First-principles data

According to r2SCAN+U, CaTi2O4-type FeCr₂O₄ has a net magnetic moment of 0.00 μB/formula unit.
According to PBE+U, TlInV4O9 [C2/m] (remark: another spin order may be lower) has a net magnetic moment of 4.00 μB/formula unit.